crystal; symmetry; system; functional; minimum distance between the two phosphorus atoms [Å]
Sr3Sn12P2Se13; P1; close pair; r²SCAN; 3.994